Calculated properties

We ran r2SCAN+rVV10 with HSE06 band edges on a strontium-on-radium antisite defect (Sr_Ra) in trigonal Ra2SrSe3 (P-3m1) (at the allowed chemical potentials that minimize its formation energy) and found that its formation energy E_f of the defect with charge +2 for a Fermi level at the top of the valence band is 0.49 eV, its formation energy E_f of the defect with charge +1 for a Fermi level at the top of the valence band is 0.08 eV and its formation energy E_f of the defect with charge 0 for a Fermi level at the top of the valence band is 0.14 eV.
When a lanthanum-on-mercury substitution (La_Hg) in tetragonal AgHg2AlTe4 (I-42m) (at the allowed chemical potentials that minimize its formation energy) is calculated with r2SCAN+rVV10 with HSE06 band edges, the formation energy E_f of the defect with charge +1 for a Fermi level at the top of the valence band is 0.85 eV, the formation energy E_f of the defect with charge 0 for a Fermi level at the top of the valence band is 1.82 eV and the formation energy E_f of the defect with charge -1 for a Fermi level at the top of the valence band is 2.87 eV.
When the silicon self-interstitial (Si_i) in cubic titanium orthosilicate (F-43m) (at the allowed chemical potentials that minimize its formation energy) is calculated with r2SCAN with HSE06 band edges (remark: further charges may be stable), the formation energy E_f of the defect with charge +2 for a Fermi level at the top of the valence band is -2.24 eV and the formation energy E_f of the defect with charge 0 for a Fermi level at the top of the valence band is 4.53 eV.
When interstitial Se in Cd2SeS (P-4m2) (in the growth that favours it most) is calculated with r2SCAN+rVV10 with HSE06 band edges, the formation energy E_f of the defect with charge +2 for a Fermi level at the top of the valence band is 0.91 eV, the formation energy E_f of the defect with charge +1 for a Fermi level at the top of the valence band is 1.12 eV and the formation energy E_f of the defect with charge 0 for a Fermi level at the top of the valence band is 1.62 eV.
We ran r2SCAN+rVV10 with HSE06 band edges on Br on Se's site in Sr2Si2Se5 (P21/c) (site 4e at 0.33 0.51 0.29, in the growth that favours it most) and found that its formation energy E_f of the defect with charge +1 for a Fermi level at the top of the valence band is -0.97 eV and its formation energy E_f of the defect with charge -1 for a Fermi level at the top of the valence band is 3.90 eV.
We ran r2SCAN with HSE06 band edges on a barium-on-potassium substitution (Ba_K) in cubic KY3F10 (at the allowed chemical potentials that minimize its formation energy) and found that its formation energy E_f of the defect with charge +1 for a Fermi level at the top of the valence band is -7.44 eV and its formation energy E_f of the defect with charge -1 for a Fermi level at the top of the valence band is 8.57 eV.
We ran r2SCAN+rVV10 with HSE06 band edges on a germanium-site vacancy (V_Ge) in orthorhombic germanium monoxide (Pca21) (at the allowed chemical potentials that minimize its formation energy) (remark: further charges may be stable) and found that its formation energy E_f of the defect with charge -2 for a Fermi level at the top of the valence band is 3.41 eV.
We ran r2SCAN with HSE06 band edges on N on O's site in LiNbO3-type ZnGeO3 (R3c) (in the growth that favours it most) and found that its formation energy E_f of the defect with charge 0 for a Fermi level at the top of the valence band is 2.74 eV and its formation energy E_f of the defect with charge -1 for a Fermi level at the top of the valence band is 4.97 eV.
We ran r2SCAN+rVV10 with HSE06 band edges on Cl on S's site in Nb2S9 (P-1) (site 2i at 0.4 0.09 0.21, in the growth that favours it most) and found that its formation energy E_f of the defect with charge +1 for a Fermi level at the top of the valence band is 0.66 eV, its formation energy E_f of the defect with charge 0 for a Fermi level at the top of the valence band is 0.51 eV and its formation energy E_f of the defect with charge -1 for a Fermi level at the top of the valence band is 1.20 eV.
We ran r2SCAN with HSE06 band edges on Al on Ga's site in Ga3AlN4 (Pm) (site 1b at 0.0 0.5 0.5, in the growth that favours it most) and found that its formation energy E_f of the defect with charge 0 for a Fermi level at the top of the valence band is -0.09 eV.
We ran r2SCAN+rVV10 with HSE06 band edges on a sulfur-on-selenium antisite defect (S_Se) in triclinic Ge8Se7S (P-1) (Wyckoff 2i, x = 0.39, y = 0.41, z = 0.65, growth conditions giving the defect its lowest formation energy) and found that its formation energy E_f of the defect with charge 0 for a Fermi level at the top of the valence band is 0.02 eV.
When Mg on Cu's site in La3CuO2S3 (Pnma) (in the growth that favours it most) is calculated with r2SCAN with HSE06 band edges, the formation energy E_f of the defect with charge +1 for a Fermi level at the top of the valence band is 0.07 eV and the formation energy E_f of the defect with charge 0 for a Fermi level at the top of the valence band is 1.87 eV.
When a fluorine-on-oxygen substitution (F_O) in orthorhombic zinc orthostannate (Cmmm) (4j site at (0, 0.28, 0.5), most favorable growth conditions for the defect) is calculated with r2SCAN with HSE06 band edges, the formation energy E_f of the defect with charge +1 for a Fermi level at the top of the valence band is -2.25 eV and the formation energy E_f of the defect with charge 0 for a Fermi level at the top of the valence band is 0.22 eV.
When a selenium-on-iodine substitution (Se_I) in triclinic TaTe4I (P-1) (reservoirs: phases into which the host would decompose) is calculated with r2SCAN+rVV10 with HSE06 band edges, the formation energy E_f of the defect with charge +1 for a Fermi level at the top of the valence band is 1.27 eV, the formation energy E_f of the defect with charge 0 for a Fermi level at the top of the valence band is 1.34 eV and the formation energy E_f of the defect with charge -1 for a Fermi level at the top of the valence band is 1.55 eV.
When S on Te's site in ZnTe (F-43m) (in the growth that favours it most) is calculated with r2SCAN+rVV10 with HSE06 band edges, the formation energy E_f of the defect with charge 0 for a Fermi level at the top of the valence band is 0.42 eV and the formation energy E_f of the defect with charge -1 for a Fermi level at the top of the valence band is 3.32 eV.
We ran r2SCAN with HSE06 band edges on an arsenic-on-phosphorus substitution (As_P) in monoclinic beryllium diphosphide (C2/c) (4e site, x = 0, y = 0.56, z = 0.25, in the growth limit that most favours the defect) and found that its formation energy E_f of the defect with charge 0 for a Fermi level at the top of the valence band is 0.07 eV.
We ran r2SCAN with HSE06 band edges on Zr on La's site in SrLa2S2F4 (I4/mmm) (in the growth that favours it most) (remark: further charges may be stable) and found that its formation energy E_f of the defect with charge +1 for a Fermi level at the top of the valence band is -1.25 eV and its formation energy E_f of the defect with charge 0 for a Fermi level at the top of the valence band is 0.91 eV.
We ran r2SCAN with HSE06 band edges on a nitrogen-on-oxygen substitution (N_O) in high-pressure clinoenstatite (magnesium metasilicate) (8f site at (0.15, 0.44, 0.58), most favorable growth conditions for the defect) (remark: further charges may be stable) and found that its formation energy E_f of the defect with charge 0 for a Fermi level at the top of the valence band is 2.06 eV and its formation energy E_f of the defect with charge -1 for a Fermi level at the top of the valence band is 4.63 eV.
We ran r2SCAN with HSE06 band edges on the aluminum self-interstitial (Al_i) in monoclinic GaAl2As3 (Cc) (at the allowed chemical potentials that minimize its formation energy) (remark: further charges may be stable) and found that its formation energy E_f of the defect with charge +3 for a Fermi level at the top of the valence band is 0.86 eV and its formation energy E_f of the defect with charge +2 for a Fermi level at the top of the valence band is 1.64 eV.
We ran r2SCAN+rVV10 with HSE06 band edges on Cd vacancy in Cd2TeSe (P-4m2) (in the growth that favours it most) (remark: further charges may be stable) and found that its formation energy E_f of the defect with charge +4 for a Fermi level at the top of the valence band is 2.52 eV, its formation energy E_f of the defect with charge +3 for a Fermi level at the top of the valence band is 1.94 eV, its formation energy E_f of the defect with charge +2 for a Fermi level at the top of the valence band is 1.60 eV, its formation energy E_f of the defect with charge +1 for a Fermi level at the top of the valence band is 2.38 eV, its formation energy E_f of the defect with charge 0 for a Fermi level at the top of the valence band is 1.77 eV and its formation energy E_f of the defect with charge -1 for a Fermi level at the top of the valence band is 2.47 eV.
When S on Hg's site in Mg3HgS4 (P-43m) (in the growth that favours it most) is calculated with r2SCAN with HSE06 band edges, the formation energy E_f of the defect with charge +3 for a Fermi level at the top of the valence band is 0.91 eV, the formation energy E_f of the defect with charge +2 for a Fermi level at the top of the valence band is 0.83 eV, the formation energy E_f of the defect with charge +1 for a Fermi level at the top of the valence band is 1.27 eV, the formation energy E_f of the defect with charge 0 for a Fermi level at the top of the valence band is 2.23 eV, the formation energy E_f of the defect with charge -1 for a Fermi level at the top of the valence band is 4.35 eV and the formation energy E_f of the defect with charge -2 for a Fermi level at the top of the valence band is 6.67 eV.
When the antimony self-interstitial (Sb_i) in rhombohedral Sb2TeSe2 (R3m) (at the allowed chemical potentials that minimize its formation energy) is calculated with r2SCAN+rVV10 with HSE06 band edges (remark: further charges may be stable), the formation energy E_f of the defect with charge +3 for a Fermi level at the top of the valence band is 0.48 eV, the formation energy E_f of the defect with charge +2 for a Fermi level at the top of the valence band is 1.07 eV and the formation energy E_f of the defect with charge +1 for a Fermi level at the top of the valence band is 1.45 eV.
We ran r2SCAN with HSE06 band edges on I on Se's site in BiRuSe (P21/c) (in the growth that favours it most) (remark: further charges may be stable) and found that its formation energy E_f of the defect with charge +1 for a Fermi level at the top of the valence band is 1.18 eV and its formation energy E_f of the defect with charge 0 for a Fermi level at the top of the valence band is 2.11 eV.
When the tin self-interstitial (Sn_i) in tetragonal zinc tin antimonide (I-42d) (at the allowed chemical potentials that minimize its formation energy) is calculated with r2SCAN+rVV10 with HSE06 band edges (remark: further charges may be stable), the formation energy E_f of the defect with charge +2 for a Fermi level at the top of the valence band is 1.85 eV and the formation energy E_f of the defect with charge 0 for a Fermi level at the top of the valence band is 2.67 eV.
When a silicon-on-arsenic substitution (Si_As) in orthorhombic RbGe3As3 (Pnma) (4c site at fractional coordinates (0.04, 0.25, 0.87), growth optimized for forming this defect) is calculated with r2SCAN+rVV10 with HSE06 band edges, the formation energy E_f of the defect with charge 0 for a Fermi level at the top of the valence band is 1.31 eV and the formation energy E_f of the defect with charge -1 for a Fermi level at the top of the valence band is 1.37 eV.
When a scandium-site vacancy (V_Sc) in monoclinic YSc3O6 (P21/m) (2e site, x = 0.45, y = 0.25, z = 0.33, in the growth limit that most favours the defect) is calculated with r2SCAN with HSE06 band edges (remark: further charges may be stable), the formation energy E_f of the defect with charge +3 for a Fermi level at the top of the valence band is 4.98 eV, the formation energy E_f of the defect with charge +1 for a Fermi level at the top of the valence band is 4.49 eV, the formation energy E_f of the defect with charge 0 for a Fermi level at the top of the valence band is 5.64 eV, the formation energy E_f of the defect with charge -1 for a Fermi level at the top of the valence band is 6.02 eV, the formation energy E_f of the defect with charge -2 for a Fermi level at the top of the valence band is 6.83 eV and the formation energy E_f of the defect with charge -3 for a Fermi level at the top of the valence band is 8.17 eV.
We ran r2SCAN with HSE06 band edges on a magnesium-on-gallium substitution (Mg_Ga) in monoclinic InGa7N8 (Cm) (Wyckoff 2a, (x, y, z) = (0.09, 0, 0.67), μi fixed by the compound's decomposition products) (remark: further charges may be stable) and found that its formation energy E_f of the defect with charge 0 for a Fermi level at the top of the valence band is 1.69 eV and its formation energy E_f of the defect with charge -1 for a Fermi level at the top of the valence band is 1.89 eV.
We ran r2SCAN with HSE06 band edges on B on Ga's site in zinc-blende GaAs (F-43m) (in the growth that favours it most) and found that its formation energy E_f of the defect with charge 0 for a Fermi level at the top of the valence band is 1.05 eV and its formation energy E_f of the defect with charge -1 for a Fermi level at the top of the valence band is 3.06 eV.
We ran r2SCAN with HSE06 band edges on a nitrogen-on-oxygen substitution (N_O) in orthorhombic MgCd2ZnO4 (Imma) (Wyckoff 8i, x = 0.23, y = 0.25, z = 0.49, growth conditions giving the defect its lowest formation energy) and found that its formation energy E_f of the defect with charge -1 for a Fermi level at the top of the valence band is 4.63 eV.
We ran r2SCAN+rVV10 with HSE06 band edges on interstitial O in Zn(NH3)CO3 (Pna21) (in equilibrium with the phases into which the crystal would decompose) and found that its formation energy E_f of the defect with charge 0 for a Fermi level at the top of the valence band is 3.77 eV, its formation energy E_f of the defect with charge -1 for a Fermi level at the top of the valence band is 6.86 eV and its formation energy E_f of the defect with charge -2 for a Fermi level at the top of the valence band is 9.95 eV.
We ran r2SCAN with HSE06 band edges on Ga on Ti's site in MgAl2TiO6 (R3) (in the growth that favours it most) (remark: further charges may be stable) and found that its formation energy E_f of the defect with charge +1 for a Fermi level at the top of the valence band is 1.93 eV, its formation energy E_f of the defect with charge 0 for a Fermi level at the top of the valence band is 1.55 eV and its formation energy E_f of the defect with charge -1 for a Fermi level at the top of the valence band is 3.05 eV.
When a fluorine-on-oxygen substitution (F_O) in orthorhombic CaGaO(BO3) (Ccc2) (8d site (0.15, 0.37, 0.73), growth conditions most favorable to the defect) is calculated with r2SCAN with HSE06 band edges (remark: further charges may be stable), the formation energy E_f of the defect with charge +1 for a Fermi level at the top of the valence band is -2.16 eV and the formation energy E_f of the defect with charge -1 for a Fermi level at the top of the valence band is 6.89 eV.